Fe5MnPdPt (Amm2) was studied in PBEsol+SOC, where its net magnetic moment equals 2.18 μB per atom.